Simulation summary

compound; functional; conventional cell volume (4 atoms) [Å³]
fcc Ni; RPBE; 45.54